Calculated properties

| Compound | Symmetry | Functional | Remark | Total magnetic moment [μB/formula unit] |
|---|---|---|---|---|
| ErOF | R-3m | WC | other calculations of this phase find no net moment | 3.0 |
| Ce3InN | Pm-3m | PBEsol+SOC | other calculations of this phase find no net moment | 1.81 |
| Na<sub>2</sub>SiTe<sub>4</sub> | P-1, #2 | r2SCAN | - | 0.00 |
| Rb<sub>2</sub>TiTe<sub>5</sub> | I4/mcm, #140 | r²SCAN+rVV10 | - | 0.00 |